Calculated properties

When a neutral Zn-site vacancy (V_Zn) in Pd2Zn5 (#15) (Zn-rich growth conditions) is calculated with r²SCAN, the formation energy is 0.90 eV.
We ran r2SCAN shifted to the HSE06 gap on F5Hg2Na (#63) and found that its direct absorption edge (α = 1 μm⁻¹) is 4.22 eV, its calculated onset energy in excess of the band gap Eg is 1.01 eV, its direct absorption edge (α = 10 μm⁻¹) is 5.01 eV, its 589 nm absorption coefficient due to k-conserving transitions is 0.00 per μm and its maximum theoretical PV efficiency for a 0.5-micrometer-thick absorber (direct absorption only) is 0.2 %.
We ran r²SCAN on TaRh5Al4 (P4/mmm) and found that its Fermi-level density of states g(EF) in the presence of SOC is 0.26 per eV per atom and its cohesive energy with SOC is 5.86 eV atom⁻¹.
When C2CuN7Sr6 (#14) is calculated with r²SCAN, the 3d orbital population per Cu atom (occupied states) is 9.5, the occupied Cu 3d band center relative to the valence band maximum is -2.40 eV, the 2p orbital population per C atom (occupied states) is 2.0, the occupied C 2p band center relative to the valence band maximum is -6.92 eV, the 2p orbital population per N atom (occupied states) is 4.4 and the occupied N 2p band center relative to the valence band maximum is -3.14 eV.
We ran r²SCAN on Al4Cu3Rh (#123) and found that its formation energy is -0.44 eV atom⁻¹.
When CrOF3 (P41) is calculated with r2SCAN+U, the frequency of the highest phonon mode is 1096 cm⁻¹, the highest LO phonon frequency at Γ is 1096 cm⁻¹, the arithmetic mean of the phonon frequencies is 363 cm⁻¹, the first-moment Debye temperature is 697 K, the maximum phonon gap is 335 cm⁻¹ and the zero-point vibrational energy is 67.5 meV/atom.
We ran r²SCAN on NTi4V (#36) and found that its N quadrupolar coupling constant CQ (absolute value) is 0.588 MHz and its maximum nitrogen nuclear quadrupole resonance (NQR) frequency is 0.463 MHz.
When Al5Ir6Mn (#65) is calculated with r²SCAN, the incompressibility is 246 GPa.